Computed values

Crystal  Space group  Method  ΔHf [eV per atom]  measured
lithium nitride  No. 191  HSE06  -0.38  formation enthalpy -165 kJ/mol (298 K)
EuH2B2O3  P63cm  r2SCAN  -2.02  -
KCaBi  No. 62  r2SCAN  -0.88  -
VCr6Al  No. 123  PBE  -0.01  -
MoNi2P3  No. 187  r2SCAN  -0.55  -
BaMnS3  No. 194  r²SCAN+rVV10  -1.51  -
Sm4Mg13Ni4Cd3  No. 65  r2SCAN  -0.18  -
CsRb2GaO3  No. 12  r²SCAN+rVV10  -1.78  -
TaVMn  No. 74  PBEsol  -0.23  -
Mn2IBrCl2  No. 160  r²SCAN+rVV10  -1.31  -
CuCrF6  No. 13  r²SCAN+U  -2.37  -
Cs3CdCl5  No. 140  r²SCAN+rVV10  -2.05  -
Zr3P  No. 62  r2SCAN  -0.93  -
δ-hafnium nitride  -  MACE-MPA-0 (machine-learned potential)  -1.82  formation enthalpy -369 kJ/mol (cubic, 298 K)
Ta5N6  P63/mcm  PBEsol  -1.33  -
FeRuO4  No. 14  r²SCAN+U  -1.39  -